{"compound": "NiWO4", "space_group": "P-1", "method": "r²SCAN", "remark": "not the ground state", "softest optical mode frequency at q = 0 (negative if unstable) [cm⁻¹]": 96.28}
{"compound": "ordered Sc0.75In0.25N", "space_group": "I4/mmm, No. 139", "system": "at 4.5 GPa", "method": "r²SCAN", "softest optical mode frequency at q = 0 (negative if unstable) [cm⁻¹]": 179.1, "Tr(κ_L)/3 at 300 K [W/mK]": 22.07, "lattice thermal conductivity κ_⊥ (normal to c) at 300 K [W/mK]": 23.22, "lattice thermal conductivity κ_L along c at 300 K [W/mK]": 19.77, "directionally averaged lattice thermal conductivity at 300 K without isotope scattering [W/mK]": 22.10}
{"compound": "Ge3 Si2 Sn1", "space_group": "P3m1, No. 156", "method": "r²SCAN", "softest optical mode frequency at q = 0 (negative if unstable) [cm⁻¹]": 37.38}
{"compound": "Ca2 F2 O1 Se2 Zn2", "space_group": "I4/mmm, No. 139", "method": "SevenNet-l3i5 (machine-learned potential)", "softest optical mode frequency at q = 0 (negative if unstable) [cm⁻¹]": -76.64}
{"compound": "LiNbO3-type MgTiO3", "space_group": "R3c", "system": "-1% uniaxial strain along [0001]", "method": "PBEsol", "softest optical mode frequency at q = 0 (negative if unstable) [cm⁻¹]": 242.4, "Tr(κ_L)/3 at 300 K [W/mK]": 11.83, "lattice thermal conductivity κ_⊥ (normal to c) at 300 K [W/mK]": 12.02, "lattice thermal conductivity κ_L along c at 300 K [W/mK]": 11.46, "directionally averaged lattice thermal conductivity at 300 K without isotope scattering [W/mK]": 11.96, "experiment": "unstrained MgTiO3 (R-3): thermal conductivity 6.7 W/(m K) (ceramic, 298 K, 1.7% porosity), thermal conductivity 7.53 W/(m K) (commercial dielectric ceramic grade)"}
{"compound": "Ga1 Ni1 Ta1", "space_group": "F-43m, No. 216", "system": "+2% biaxial strain in the (001) plane, other dimensions held", "method": "PET-OMat-S (machine-learned potential)", "softest optical mode frequency at q = 0 (negative if unstable) [cm⁻¹]": 179.4}
{"compound": "scheelite-type hafnium(IV) silicate", "system": "-1.2% biaxial strain in the (110) plane", "method": "PBEsol", "softest optical mode frequency at q = 0 (negative if unstable) [cm⁻¹]": 149.6, "average high-frequency dielectric constant": 4.366, "orientationally averaged refractive index in the long-wavelength limit": 2.090, "experiment": "unstrained HfSiO4 (phase not stated): electronic permittivity 3.8"}
{"compound": "As2 Bi1 Sb1", "space_group": "R3m, No. 160", "method": "r2SCAN+D3(BJ)", "softest optical mode frequency at q = 0 (negative if unstable) [cm⁻¹]": 45.89}
{"compound": "BaLaPd2P2", "space_group": "P-3m1", "method": "PET-OMat-S (machine-learned potential)", "softest optical mode frequency at q = 0 (negative if unstable) [cm⁻¹]": 65.78}
{"compound": "Al3 Ti4", "space_group": "P6/mmm, No. 191", "method": "PBEsol", "softest optical mode frequency at q = 0 (negative if unstable) [cm⁻¹]": 162.3}
{"compound": "Cd2 Mg1 O3 S1 Zn1", "space_group": "Pm, No. 6", "method": "r²SCAN", "softest optical mode frequency at q = 0 (negative if unstable) [cm⁻¹]": 63.17}
{"compound": "Cs1 Mg4 P3", "space_group": "P4/mmm, No. 123", "method": "PBEsol", "softest optical mode frequency at q = 0 (negative if unstable) [cm⁻¹]": 41.59, "average high-frequency dielectric constant": 6.843, "orientationally averaged refractive index in the long-wavelength limit": 2.616}
{"compound": "ZnSe", "space_group": "R3m", "system": "+1% biaxial strain in the (0001) plane", "method": "PBEsol", "softest optical mode frequency at q = 0 (negative if unstable) [cm⁻¹]": 42.89}
{"compound": "Bi1 Cs1 F6 K2", "space_group": "R3, No. 146", "method": "r²SCAN", "softest optical mode frequency at q = 0 (negative if unstable) [cm⁻¹]": 56.69, "average high-frequency dielectric constant": 2.157, "orientationally averaged refractive index in the long-wavelength limit": 1.469, "birefringence (n_e − n_o)": -0.020}
{"compound": "S1 Sc2", "space_group": "P4/nmm, No. 129", "system": "+0.75% biaxial strain in the (100) plane", "method": "PBEsol", "softest optical mode frequency at q = 0 (negative if unstable) [cm⁻¹]": 93.73}
{"compound": "Ga2 Hg2 Sr1", "space_group": "I4/mmm, No. 139", "method": "r²SCAN", "softest optical mode frequency at q = 0 (negative if unstable) [cm⁻¹]": 18.84}
{"compound": "Ba1 O2 Y2", "space_group": "I4/mmm, No. 139", "method": "r²SCAN", "softest optical mode frequency at q = 0 (negative if unstable) [cm⁻¹]": 34.69}
{"compound": "Ba1 In1 Pd1 Zn1", "space_group": "R3m, No. 160", "system": "on the lattice of BaAuZnIn", "method": "PBEsol", "softest optical mode frequency at q = 0 (negative if unstable) [cm⁻¹]": 55.87}
{"compound": "Ca1 Pt3 Sr1 Zn1", "space_group": "R3m, No. 160", "system": "at 5 GPa", "method": "r²SCAN", "softest optical mode frequency at q = 0 (negative if unstable) [cm⁻¹]": 77.36}
{"compound": "Ag1 Cl6 Ta1", "space_group": "R-3, No. 148", "system": "+1.5% biaxial strain in the (0001) plane, other dimensions held", "method": "PET-OMAD-S+D3(BJ) (machine-learned potential)", "softest optical mode frequency at q = 0 (negative if unstable) [cm⁻¹]": 50.95}
{"compound": "Ag1 N1 Ni3", "space_group": "Pm-3m, No. 221", "system": "+3% biaxial strain in the (001) plane", "method": "r²SCAN", "softest optical mode frequency at q = 0 (negative if unstable) [cm⁻¹]": 135.2}
{"compound": "Ni3Pd2Al", "space_group": "C2/m", "method": "PBEsol", "softest optical mode frequency at q = 0 (negative if unstable) [cm⁻¹]": 110.6}
{"compound": "O1 Sc4", "space_group": "Pm-3m, No. 221", "method": "r²SCAN", "softest optical mode frequency at q = 0 (negative if unstable) [cm⁻¹]": 213.9}
{"compound": "Y2GaAl", "space_group": "Fm-3m", "method": "PBEsol", "softest optical mode frequency at q = 0 (negative if unstable) [cm⁻¹]": 151.6}